According to r2SCAN+U, CrSnIrO6 (space group P42nm) has a magnetic moment of 0.11 μB/atom.

According to LAK, Mg3Sc2Os (space group P4/mmm) has a volume per atom of 21.2 Å³/atom.

At the r2SCAN level, Fe2Co3Ir2 (space group C2/m) shows a DOS at the Fermi level of 0.80 per eV per atom.

According to r2SCAN, HfZrTa4 (space group F-43m) has an imaginary dielectric function ε2 (interband only) at 3 eV of 24 and an imaginary dielectric function ε2 (interband only) at 5 eV of 11.

According to r2SCAN+U and HSE06, GaCrMoO6 (space group P42nm) has an electronic part of the relative permittivity (εel) of 5.91, a lattice contribution to the permittivity ε_latt of 20.7, an index of refraction (n) of 2.43, a birefringence δ of 0.123, a reflectance in the transparent region below the gap of 0.174 and an electronic part of the polarisability (αel) of 13.8 Å³ per formula unit.

At the r2SCAN level, Sc2P3N7 (space group P-421m) shows an electron eff. mass (ab plane) of 1.1 m0 and an electron effective mass along the c axis of 2.1 m0.

According to r2SCAN+rVV10 with HSE06 band edges, Hf vacancy in HfI4 (space group C2/c) has a N_unpaired (q = 0) of 0.00, a N_unpaired (q = -1) of 1 and a N_unpaired (q = -2) of 0.00.

At the r2SCAN+D3(BJ) level, C4H12CuN2O4 (space group P21/c) (at 1 GPa) (remark: doubtful: two programs disagree under rVV10) shows a me* of 4.49 m0.